Task: estimate the PET-MAD-S 1.6 (machine-learned potential) result for intermetallic KIn2Ga (F-43m, No. 216).
Answer: volume of the unit cell (16 atoms) 429.5 Å³ and volume per atom 26.84 Å³

Task: estimate the PBEsol result for RuCo5 (Cmmm).
Answer: conventional cell volume 128.7 Å³ and number of formula units Z 2

Q: What does r2SCAN give for niobium(IV) selenide (C2/m, No. 12)?
A: The cell volume (18 atoms) is 414.2 Å³.

Task: estimate the r²SCAN+rVV10 result for intermetallic Ba2PdPtBi4 (Amm2, No. 38).
Answer: unit cell volume 488.3 Å³, number of formula units Z 2 and volume per atom 30.52 Å³

Q: What does PET-OMAD-S (machine-learned potential) give for intermetallic MgTaIr2 (Fm-3m, No. 225)?
A: The cell volume (16 atoms) is 244.6 Å³ and the volume per atom is 15.29 Å³.

Q: What does r2SCAN give for intermetallic Mg3Hf4Zr2 (P-1, No. 2)?
A: The cell volume (Z = 1) is 205.8 Å³ and the volume per atom is 22.87 Å³.

Q: What does PBEsol give for NiAs-type SnCu?
A: The unit-cell volume is 73.28 Å³ and the number of atoms in the cell is 4.

Task: estimate the r²SCAN+rVV10 result for YMnSi (yttrium manganese silicide) (P4/nmm, No. 129).
Answer: unit cell volume (6 atoms) 114.8 Å³